Calculated properties

Pr3Tb3Al2Br6 (praseodymium terbium aluminum bromide) (No. 69) by vdW-DF2 => unit cell volume (56 atoms) 1830 Å³
HfNb3Mo2N6 (hafnium niobium molybdenum nitride) (No. 156) by r2SCAN+SOC => volume of the conventional unit cell (12 atoms) 127.0 Å³, volume per atom 10.59 Å³
fluorite-type LaH2 (Fm-3m) by r²SCAN => volume of the unit cell 181.9 Å³, number of atoms in the cell 12
MoPtGe (molybdenum platinum germanide) (No. 62) by r2SCAN+SOC => unit-cell volume 182.3 Å³, number of atoms in the cell 12
Hg3AsS4Br (No. 186) by PBE+D3 => cell volume 447.5 Å³, number of formula units Z 2, volume per atom 24.86 Å³
PbSn4S5 (lead tin sulfide) (No. 139) by GGA-PBEsol => unit cell volume 480.9 Å³, number of atoms in the cell 20, volume per atom 24.05 Å³
LaBiAl2O6 (lanthanum bismuth aluminum oxide) (No. 132) by r²SCAN => cell volume V 216.2 Å³, number of atoms in the cell 20
W2ReB3 (tungsten rhenium boride) (No. 63) by r²SCAN => unit cell volume (Z = 4) 245.3 Å³
Hf2SSe3 (No. 156) by PBE+D3(BJ) => unit cell volume 141.2 Å³, number of formula units Z 1
intermetallic TaPt (No. 51) by HSE => unit-cell volume 64.39 Å³, number of formula units Z 2
CBrAs (No. 160) by PET-OMat-S+D3(BJ) (machine-learned potential) => unit cell volume (hexagonal axes) 256.9 Å³, number of formula units Z 3, volume per atom 28.54 Å³
ThCr2Si2-type Co2PrSi2 by CHGNet 0.3.0 (machine-learned potential) => unit-cell volume 157.4 Å³, number of formula units Z 2, volume per atom 15.74 Å³
Cd2ZnS3 (cadmium zinc sulfide) (No. 31) by HSE => volume of the unit cell 282.1 Å³, number of formula units Z 2, volume per atom 23.51 Å³
Ba2AlNbO6 (Fm-3m) by SevenNet-0 (machine-learned potential) => volume of the conventional unit cell (40 atoms) 527.0 Å³
Cu2PdGe (copper palladium germanide) (No. 69) by r²SCAN => volume of the unit cell (32 atoms) 425.0 Å³, volume per atom 13.28 Å³
CeLuO3 (cerium lutetium oxide) (No. 62) by r²SCAN => volume of the conventional unit cell (20 atoms) 288.0 Å³
Rb3ReO4 (rubidium rhenium oxide) (No. 44) by MACE-MPA-0+D3(BJ) (machine-learned potential) (remark: doubtful: it relaxed to a cell whose proportions differ from the given one's by over 8%) => cell volume V (16 atoms) 354.9 Å³
Ti3HfCN3 (No. 221) by DFT-LDA => volume of the conventional unit cell 78.74 Å³, number of formula units Z 1
FeN (iron nitride) (No. 139) by r²SCAN => unit-cell volume (Z = 2) 35.75 Å³, volume per atom 8.937 Å³
CaCd3O4 (calcium cadmium oxide) (No. 221) by r²SCAN => cell volume V (Z = 1) 105.4 Å³
Ca4Zn3CdSi4 (Imm2) by GGA-PBEsol => volume of the conventional unit cell 502.8 Å³, number of atoms in the cell 24
LaY2Si2Te (Pmmn) by r²SCAN => volume of the unit cell 311.3 Å³, number of formula units Z 2
Ag2ZnFeO4 (silver zinc iron oxide) (No. 10) by r²SCAN => cell volume (8 atoms) 94.32 Å³
K3BrI2 (No. 164) by r²SCAN => unit-cell volume (6 atoms) 249.8 Å³, volume per atom 41.63 Å³